crystal	space group	method	result
NaAgPbBr4	Imma	r²SCAN+rVV10	EFG tensor eigenvalue V_zz for Pb -6.89 ×10²¹ V/m²; asymmetry parameter η of the Pb EFG tensor 0.66
Sr2PdSb3	Pmm2	r²SCAN+rVV10	EFG tensor eigenvalue V_zz for Pd -8.51 ×10²¹ V/m²; asymmetry parameter η of the Pd EFG tensor 0.65; Pd quadrupolar coupling magnitude 136 MHz; highest Pd NQR frequency 38.1 MHz
VCu	P21/m	r²SCAN	EFG tensor eigenvalue V_zz for V 1.32 ×10²¹ V/m²; asymmetry parameter η of the V EFG tensor 0.22; V quadrupolar coupling magnitude 1.65 MHz; highest V NQR frequency 0.353 MHz; EFG tensor eigenvalue V_zz for Cu -0.70 ×10²¹ V/m²; asymmetry parameter η of the Cu EFG tensor 0.81
LiCa2InO4	P2/m	r²SCAN	EFG tensor eigenvalue V_zz for Li 0.073 ×10²¹ V/m²; asymmetry parameter η of the Li EFG tensor 0.95; Li quadrupolar coupling magnitude 0.071 MHz; highest Li NQR frequency 0.040 MHz; EFG tensor eigenvalue V_zz for In -11.9 ×10²¹ V/m²; asymmetry parameter η of the In EFG tensor 0.22
Al2Ti5N3	R-3m	r²SCAN	EFG tensor eigenvalue V_zz for Al -4.03 ×10²¹ V/m²; asymmetry parameter η of the Al EFG tensor 0.00; Al quadrupolar coupling magnitude 14.3 MHz; highest Al NQR frequency 4.28 MHz
RbPtNpS3	Cmcm	r²SCAN+rVV10	EFG tensor eigenvalue V_zz for Rb 3.45 ×10²¹ V/m²; asymmetry parameter η of the Rb EFG tensor 0.14; Rb quadrupolar coupling magnitude 11.1 MHz; highest Rb NQR frequency 5.58 MHz
MgCoMnO4	P2/m	r²SCAN+U	EFG tensor eigenvalue V_zz for Mg 0.74 ×10²¹ V/m²; asymmetry parameter η of the Mg EFG tensor 0.98; Mg quadrupolar coupling magnitude 3.57 MHz; highest Mg NQR frequency 0.948 MHz; EFG tensor eigenvalue V_zz for Co 10.3 ×10²¹ V/m²; asymmetry parameter η of the Co EFG tensor 0.53
Li2BiPaO6	R-3	r²SCAN	EFG tensor eigenvalue V_zz for Li 0.198 ×10²¹ V/m²; asymmetry parameter η of the Li EFG tensor 0.00; Li quadrupolar coupling magnitude 0.191 MHz; highest Li NQR frequency 0.096 MHz; EFG tensor eigenvalue V_zz for Bi 2.52 ×10²¹ V/m²; asymmetry parameter η of the Bi EFG tensor 0.00